DFT results

When Cd2HgS2Te in P3m1 is calculated with MS1, the unit-cell volume (Z = 1) is 172.9 Å³ and the volume per atom is 28.82 Å³.

When LiGeBiSe3 in P3m1 is calculated with MS2, the unit-cell volume is 139.5 Å³ and the number of atoms in the cell is 6.

When Cl2NbO in C2/m is calculated with r2SCAN+rVV10, the unit-cell volume (Z = 4) is 320.0 Å³ and the volume per atom is 20.00 Å³.

We ran PBE on Cd6SeSTe4 in C222 and found that its unit-cell volume (24 atoms) is 798.9 Å³.